{"formula": "ilmenite magnesium metastannate", "case": "neutral O vacancy (V_{O}), in the oxygen-rich limit", "xc": "DFT-HSE06", "defect formation energy [eV]": 4.4}